Simulation summary

Compound, Space group, Functional, Remark, Result
MoZr2TiN4, "Pmm2, orthorhombic", PET-OMat-S (machine-learned potential), -, unit-cell volume 88.20 Å³; number of atoms in the cell 8
CrNiF6, "R-3, rhombohedral", HSE, -, unit-cell volume (hexagonal axes) 293.7 Å³; number of formula units Z 3
BaV2O5(SeO3), Pnma, HSE, -, unit-cell volume (48 atoms) 694.6 Å³
CdIrF6, "R-3, rhombohedral", r²SCAN, -, "unit-cell volume (hexagonal axes, Z = 3) 335.1 Å³"
Ba3P2As4I4, "P3m1, trigonal", AM05, doubtful: it relaxed to a cell whose proportions differ from the given one's by over 8%, unit-cell volume (Z = 1) 456.5 Å³; volume per atom 35.11 Å³
TiPd15B8, "Cm, monoclinic", r²SCAN, -, unit-cell volume 613.9 Å³; number of atoms in the cell 48
RuIr3O8, "Cmmm, orthorhombic", SevenNet-l3i5 (machine-learned potential), -, unit-cell volume 262.9 Å³; number of formula units Z 2
Nb2S5, "Cmmm, orthorhombic", SevenNet-l3i5 (machine-learned potential), doubtful: it relaxed to a cell whose proportions differ from the given one's by over 8%, unit-cell volume 357.8 Å³; number of formula units Z 2
AuCu3-type YIn3, "Pm-3m, cubic", r²SCAN, -, unit-cell volume (Z = 1) 98.40 Å³
HCl phase III, -, PET-MAD-S 1.6+D3(BJ) (machine-learned potential), -, unit-cell volume 146.6 Å³; number of formula units Z 4
Eu2BrClF2, P4mm, r²SCAN, -, unit-cell volume (Z = 1) 123.2 Å³; volume per atom 20.54 Å³
Ti3Ta2N4, "P-3m1, trigonal", r²SCAN, -, unit-cell volume 194.0 Å³; number of formula units Z 2
LiC, Immm, MACE-MPA-0 (machine-learned potential), -, unit-cell volume (Z = 4) 93.43 Å³; volume per atom 11.68 Å³
Ca6CuIn3, P21/m, r²SCAN, -, unit-cell volume 578.8 Å³; number of formula units Z 2; volume per atom 28.94 Å³
double perovskite Sr2ScNbO6, "P21/c, monoclinic", r²SCAN, -, unit-cell volume (Z = 2) 262.0 Å³; volume per atom 13.10 Å³
Bi2Se2Te, "Pm, monoclinic", DFT-LDA, -, unit-cell volume 291.6 Å³; number of atoms in the cell 10
AgCl, P63mc, PBE+D3(BJ), -, unit-cell volume (4 atoms) 106.2 Å³; volume per atom 26.55 Å³
YCoAl2, Cmcm, r²SCAN, -, unit-cell volume (Z = 4) 282.4 Å³; volume per atom 17.65 Å³
Cd2SnPbP4, "I-4, tetragonal", r²SCAN, -, unit-cell volume (Z = 2) 420.5 Å³; volume per atom 26.28 Å³
Cu4Zr2Te5S, "Cm, monoclinic", r²SCAN, -, unit-cell volume (24 atoms) 588.4 Å³
Ga7NP6, "I-4m2, tetragonal", GFN1-xTB (tight binding), -, unit-cell volume 589.5 Å³; number of formula units Z 2
Ba3CaFe2O9, "P-3m1, trigonal", r²SCAN, -, unit-cell volume 196.8 Å³; number of formula units Z 1
Ga2B2N2SbAs, "Cm, monoclinic", BEEF-vdW, -, unit-cell volume 231.3 Å³; number of formula units Z 2; volume per atom 14.45 Å³
WBi, P63/m, r2SCAN+rVV10, -, unit-cell volume 315.7 Å³; number of atoms in the cell 12
CrTa16Mo7O48, "Cm, monoclinic", r2SCAN+U, -, unit-cell volume 1709 Å³; number of atoms in the cell 144; volume per atom 11.87 Å³
LiYS2, "P-3m1, trigonal", DFT-LDA, -, unit-cell volume 77.29 Å³; number of atoms in the cell 4
Sc3InAlN5, R3m, MACE-MPA-0 (machine-learned potential), -, unit-cell volume (hexagonal axes) 335.9 Å³; number of formula units Z 3
B3Al2As5, "C2, monoclinic", r²SCAN, -, unit-cell volume 341.2 Å³; number of atoms in the cell 20
RbBa3Si4, Pmmn, r2SCAN+rVV10, -, unit-cell volume (16 atoms) 508.6 Å³
Co2Nb2O7, "C2/c, monoclinic", PBE+U, -, unit-cell volume 677.2 Å³; number of formula units Z 4
La4AsS7, "P-4m2, tetragonal", SevenNet-0 (machine-learned potential), -, unit-cell volume 275.2 Å³; number of atoms in the cell 12
K3YV2O8, "P-3m1, trigonal", PET-MAD-S 1.6+D3(BJ) (machine-learned potential), -, unit-cell volume (Z = 1) 223.9 Å³